Calculated properties

Task: estimate the hybrid DFT (HSE06) result for potassium niobium selenide (KNbSe$_2$) in P6$_3$/mmc.
Answer: unit cell volume 180.6 Å³, number of atoms in the cell 8 and volume per atom 22.58 Å³

Q: What does DFT (LDA) give for cubic SrF$_2$?
A: The unit cell volume (Z = 4) is 181.7 Å³ and the volume per atom is 15.14 Å³.

Q: What does SevenNet-0 (machine-learned potential) give for strontium scandium tantalum oxide (Sr$_2$ScTaO$_6$) in P4/mmm?
A: The unit cell volume is 136.6 Å³ and the number of formula units Z is 1.

Task: estimate the DFT (r2SCAN) result for cerium gadolinium nitride (CeGdN$_2$) in R$\bar{3}$m.
Answer: unit cell volume (hexagonal axes, Z = 6) 380.9 Å³ and volume per atom 15.87 Å³

Task: estimate the DFT (r2SCAN) result for potassium aluminum oxide (K$_3$AlO$_3$) in C2/m.
Answer: unit cell volume 480.2 Å³ and number of formula units Z 4

Q: What does DFT (r2SCAN) give for lead germanide (PbGe) in Imm2?
A: The unit cell volume (Z = 6) is 381.0 Å³ and the volume per atom is 31.75 Å³.

Task: estimate the DFT (LDA) result for SnHg4SeTe4 in R3m.
Answer: unit cell volume (hexagonal axes) 791.9 Å³, number of formula units Z 3 and volume per atom 26.39 Å³

Task: estimate the DFT (PBEsol) result for In2O3 in Pbcn.
Answer: unit cell volume 245.3 Å³ and number of atoms in the cell 20

Task: estimate the DFT (PBE) result for zinc cadmium selenide (Zn$_2$CdSe$_3$) in Cmc2$_1$.
Answer: unit cell volume 612.1 Å³ and number of atoms in the cell 24

Task: estimate the DFT (r2SCAN) result for GaIn$_6$SbAs$_6$ in R3m.
Answer: unit cell volume (hexagonal axes, Z = 3) 1200 Å³

Q: What does DFT (r2SCAN) give for titanium tin oxide (TiSnO$_4$) in I4$_1$md?
A: The unit cell volume is 270.7 Å³ and the number of atoms in the cell is 24.

Q: What does DFT (r2SCAN) give for zircon-type VTmO$_4$?
A: The unit cell volume (24 atoms) is 306.7 Å³.

Q: What does Buckingham (force field) give for TiO$_2$-II?
A: The unit cell volume is 120.1 Å³ and the number of atoms in the cell is 12.

Q: What does DFT (r2SCAN) give for manganese thallium carbide (Mn$_3$TlC) in Pm$\bar{3}$m?
A: The unit cell volume is 72.00 Å³ and the number of formula units Z is 1.

Q: What does DFT (r2SCAN) give for manganese iron germanide (Mn$_2$FeGe) in F$\bar{4}$3m?
A: The unit cell volume (Z = 4) is 206.1 Å³.

Q: What does SCAN+rVV10 give for ScPdGa intermetallic in P6$_3$/mmc?
A: The unit cell volume is 100.6 Å³ and the number of atoms in the cell is 6.